Calculated properties

With r²SCAN, we obtain for Cu3Au-type MnNi₃ a ΔEf of -0.20 eV atom⁻¹.

Calculations on CuMgY₂ in P4/mmm, No. 123 with r²SCAN yield a ΔEf of -0.15 eV atom⁻¹.

Calculations on C13H10Cl2N2O in C2/c with r2SCAN+rVV10 yield a ΔEf of -0.14 eV atom⁻¹.

Calculations on Hg₅Sr in C2/m, No. 12 with r²SCAN yield a ΔEf of -0.34 eV atom⁻¹.

Calculations on AlAuCu₂ in P4/mmm, No. 123 with r²SCAN yield a ΔEf of -0.23 eV atom⁻¹.

Calculations on PtRh₅Zr₆ in Immm, No. 71 with r²SCAN yield a ΔEf of -0.83 eV atom⁻¹.

With PBEsol, we obtain for NiAl2 in Immm a ΔEf of -0.41 eV atom⁻¹.

Calculations on Cl₈PdZn₂ in C2/m, No. 12 with r2SCAN+rVV10 yield a ΔEf of -1.00 eV atom⁻¹.

Calculations on Hf₂Sc₂Zr₃ in C2/m, No. 12 with r²SCAN yield a ΔEf of 0.05 eV atom⁻¹.

Calculations on O₄SnU in I4₁/amd, No. 141 with HSE06 (remark: doubtful: it includes the strain energy of another functional's geometry) yield a ΔEf of -2.32 eV atom⁻¹.

Calculations on RuIrNi2Al4 in Pmm2 with PBEsol yield a ΔEf of -0.75 eV atom⁻¹.

With LAK, we obtain for AgAuCuIn in F4̄3m, No. 216 (remark: doubtful: it includes the strain energy of another functional's geometry) a ΔEf of 0.05 eV atom⁻¹.

Calculations on BaS₃Sn in Pnma, No. 62 with r²SCAN yield a ΔEf of -1.33 eV atom⁻¹.

Calculations on Ru₆Si in Cmcm, No. 63 with r²SCAN yield a ΔEf of -0.16 eV atom⁻¹.

With r²SCAN, we obtain for Al₉Fe₃Y in C2/m, No. 12 a ΔEf of -0.34 eV atom⁻¹.

Calculations on BiLa₂Te in R3̄m, No. 166 with r2SCAN+rVV10 yield a ΔEf of -1.59 eV atom⁻¹.

With r2SCAN+rVV10, we obtain for BiSiTe3 in P-31m a ΔEf of -0.22 eV atom⁻¹.

Calculations on Cu₂Ga₂Se₃Te in C2, No. 5 with r²SCAN yield a ΔEf of -0.50 eV atom⁻¹.

Calculations on CoTeY₃ in P2₁/m, No. 11 with r²SCAN yield a ΔEf of -0.68 eV atom⁻¹.

With LAK, we obtain for BeNb₃Ta₂ in R3̄m, No. 166 (remark: doubtful: it includes the strain energy of another functional's geometry) a ΔEf of 0.21 eV atom⁻¹.

With r2SCAN+D4, we obtain for BaCuSi₂ in Cmcm, No. 63 a ΔEf of -0.28 eV atom⁻¹.

Calculations on CdFe₂PSi in I4mm, No. 107 with RPA@r2SCAN yield a ΔEf of -0.15 eV atom⁻¹.

Calculations on Ba3YMg4 in P4/mmm with r²SCAN yield a ΔEf of -0.04 eV atom⁻¹.

Calculations on monoclinic nickel diphosphide with r²SCAN yield a ΔEf of -0.41 eV atom⁻¹. In experiments on it, the formation enthalpy is -129.3 kJ/mol (298 K, relative to white phosphorus).